DFT results

Compound	Symmetry	Theory	Molar heat capacity at constant volume at 50 K [J/(mol K)]	Molar heat capacity at constant volume at 100 K [J/(mol K)]	Molar heat capacity at constant volume at 200 K [J/(mol K)]	Molar heat capacity at constant volume at 298 K [J/(mol K)]	Molar heat capacity at constant volume at 600 K [J/(mol K)]	Molar heat capacity at constant volume at 1000 K [J/(mol K)]
MnS₂O₆F₂ (manganese(II) fluorosulfate)	P-3	r2SCAN+U+rVV10	50	94	146	180	234	257
F₂Mn₃O₄Si	Pnma	r2SCAN+U	30	88	158	192	230	242
As₂K₂Ni	Cmcm	r2SCAN+rVV10	51.0	90.5	113.5	119.5	123.5	124.0
CrF₆Fe	R-3	r2SCAN+U	21.6	68.8	132.0	161.6	188.0	195.2
CN₂Zr₃	Immm	r²SCAN	11.4	44.4	92.4	117.0	139.8	145.8
CuO₅TiZr	P2₁2₁2₁	r²SCAN	19.2	56.8	117.6	150.4	184.0	193.6
Ca2Rh5B4	Fmmm	r²SCAN	42	114	192	228	261	270
ZnGeAsP	Cc	r²SCAN	23.6	52.4	80.8	90.0	97.2	98.8
Ca₄CeN₄	C2/m	r²SCAN	27.9	90.9	165.6	193.5	216.0	221.4
lacunar spinel AlMo₄S₈	F-43m	r²SCAN	36	118	230	274	311	320
BLa₃S₆	Cmc2₁	r²SCAN	61	132	198	222	242	246
AgLaSe₃Sn	P2₁/m	r2SCAN+rVV10	76.8	122.4	141.6	145.8	148.8	149.4
Mg₂C (magnesium methanide)	Fm-3m	r²SCAN	4.8	18.9	45.9	58.8	70.2	73.2
Ca₅S₆Sr	C2/m	r²SCAN	53	166	253	277	294	298
C₃Hf₄	R-3m	r²SCAN	30.1	71.4	112.7	137.2	163.1	170.1
CsIn₃O₅	Pnma	r²SCAN	47.7	95.4	156.6	186.3	213.3	220.5
GeMnY	Pnma	r²SCAN	21.3	50.4	67.2	71.4	73.8	74.4
EuIrSi₃	I4mm	r²SCAN	29.5	65.5	100.5	112.0	121.5	123.5
AuF₅Zn	P-1	r²SCAN	40.6	83.3	127.4	147.7	166.6	171.5
BaCdO₂	Pnma	r²SCAN	26.0	53.6	80.4	89.6	97.2	98.8
stannite-type copper manganese tin selenide (Cu2MnSnSe4)	-	r²SCAN	76.0	140.8	180.8	190.4	197.6	198.4
KHC₂O₄ (potassium acid oxalate)	P2₁/c	r2SCAN+rVV10	31.2	62.4	92.8	112.0	151.2	175.2
Ag₂Cr₂S₆Sn	C2/m	r²SCAN	66	136	218	246	267	272
Ba2MgBiAs	Cmc21	r2SCAN+rVV10	63.5	99.0	117.0	121.0	124.0	124.5
Lu₄O₁₂Zr₃	P1	r²SCAN	61	156	298	370	443	462
MnCrO4	Cmcm	r2SCAN+U	16.8	49.2	89.4	109.8	135.6	144.0
CsSe₃YZn	Cmcm	r2SCAN+rVV10	64.8	112.2	138.0	144.0	148.2	149.4
NiCuSb2	P-3m1	r²SCAN	37.2	72.8	91.6	96.0	98.8	99.6
FeAl3	P42/mnm	r²SCAN	9.2	35.6	71.2	84.8	95.6	98.4
LaMoO4	C2/c	r2SCAN+U	20.4	54.0	96.6	117.6	139.8	145.8
B₂Ba₂ClO₆Y	P2₁/m	r²SCAN	58	121	182	215	264	284
ClGdO₃Se	Pnma	r²SCAN	37.2	71.4	105.0	121.8	140.4	145.8